First-principles data

[r2SCAN+rVV10 with HSE06 band edges] tetragonal ordered AlSb₀.₅As₀.₅ (P4̄m2, no. 115), substitutional Mg impurity at the Al site, in the growth limit that most favours this defect (remark: further charges may be stable): formation energy with the Fermi level at midgap = 0.51 eV